[r²SCAN+U] Cs2CoO3 [Cm]: volume of the unit cell (Z = 4) = 547.0 Å³
[PET-OMat-S (machine-learned potential)] Mg2Sc3MnS8 [R-3m]: volume of the unit cell (hexagonal axes) = 894.2 Å³, number of formula units Z = 3
[LDA] FePb₂C₆P₆ [P3̄]: volume of the unit cell = 305.0 Å³, number of formula units Z = 1, volume per atom = 20.33 Å³
[r2SCAN] Sr₃Au₂O₄ [C2/m]: volume of the unit cell (Z = 2) = 322.2 Å³
[PBEsol] In₆SeS₃ [Pm]: volume of the unit cell = 243.4 Å³, number of formula units Z = 1
[r2SCAN] Y₃Au₄Al₂ [C2/m]: volume of the unit cell (Z = 2) = 380.9 Å³
[PET-OMat-S (machine-learned potential)] NaVO₂ [C2/m]: volume of the unit cell (Z = 2) = 88.60 Å³, volume per atom = 11.08 Å³
[PBEsol] In2Al3As2Sb3 [R3m]: volume of the unit cell (hexagonal axes) = 861.2 Å³, number of formula units Z = 3
[PBE] WMoN2 [P3m1]: volume of the unit cell = 47.54 Å³, number of formula units Z = 1, volume per atom = 11.89 Å³
[r2SCAN] LiCrS₂ [P6₃mc]: volume of the unit cell (8 atoms) = 126.2 Å³
[r2SCAN] Li₂ZrSiO₅ [P1̄]: volume of the unit cell = 206.6 Å³, number of formula units Z = 2
[mBEEF] Hf₄MoSi₃C₈ [P3m1]: volume of the unit cell (16 atoms) = 211.7 Å³
[r2SCAN] FeCo₂Pt₈ [C2/m]: volume of the unit cell = 317.9 Å³, number of atoms in the cell = 22
[r²SCAN+U] CoAlO₃ [R3̄]: volume of the unit cell (hexagonal axes) = 256.2 Å³, number of formula units Z = 6
[r2SCAN] FeCo₇ [Fm3̄m]: volume of the unit cell = 350.7 Å³, number of formula units Z = 4
[r2SCAN] Cs₂NaInI₄ [P2/m]: volume of the unit cell (Z = 1) = 383.3 Å³